Computed values

Compound; Symmetry; Functional; ΔE_hull [meV atom⁻¹]; Cohesive energy [eV/atom]; D(EF) [per eV per atom]; Bare linear specific-heat coefficient γb [mJ/(mol K²)]; Crystal density [g/cm3]
orthorhombic CrCuRhSe₄; Imma, no. 74; r²SCAN; 7; 3.86; 0.42; 7.00; 6.45
SrZrRuO6; P-31c; r²SCAN; 115; 5.77; 0.58; 12.33; 4.79